compound	space group	theory	Fröhlich α (electrons)	electron polaron binding energy [meV]	effective LO phonon energy ħω_LO [meV]
Ge(TeO3)2	P21/c	r²SCAN	3.38	214	62